Computed values

| Compound | Symmetry | Theory | net magnetic moment excluding 4f moments [μB per formula unit] |
|---|---|---|---|
| monoclinic DyCu(TeO3)2Cl | P2_1/c | r2SCAN+U | 0.00 |